First-principles data

Calculations on MnSrAsO$_6$ [No. 149] with r²SCAN+U yield a mean atoms-in-molecules (AIM) charge on Sr of 1.71 e, a mean atoms-in-molecules (AIM) charge on Mn of 2.04 e, a mean atoms-in-molecules (AIM) charge on As of 2.89 e and a mean atoms-in-molecules (AIM) charge on O of -1.11 e.
Calculations on AlMgAgF$_6$(0001) surface [No. 163] (a half layer of Ag termination above 3 F) with r2SCAN meta-GGA yield a vertical relaxation of surface silver (negative towards the centre of the slab) of -0.37 Å.
With r2SCAN meta-GGA, we obtain for Au$_6$CrMg [No. 123] an unscreened plasma energy of the conduction electrons of 6.52 eV, a smallest principal Drude plasma energy ħω_p of 6.39 eV, a plasmonic quality factor −ε$_1$/ε$_2$ at 633 nm of 1.2, an opaque-surface solar absorptance α$_{sol}$ of 26 %, a daylight transmission at 10 nm thickness of 37 % and a width of the hyperbolic region of 0.00 eV.
Calculations on MgBa$_2$SbAs [No. 36] with HSE06 + SOC yield a ratio of a-axis electrical conductivity to relaxation time at 600 K without doping of 3.6e-05 ×10¹⁸ per Ω m s, a ratio of a-axis electrical conductivity to relaxation time at 900 K without doping of 0.0039 ×10¹⁸ per Ω m s, a σ$_b$/τ (undoped, 600 K) of 1.3e-05 ×10¹⁸ per Ω m s, a σ$_b$/τ (undoped, 900 K) of 0.0013 ×10¹⁸ per Ω m s, an undoped electrical conductivity over relaxation time along the c axis at 600 K of 1.3e-05 ×10¹⁸ per Ω m s and an undoped electrical conductivity over relaxation time along the c axis at 900 K of 0.0015 ×10¹⁸ per Ω m s.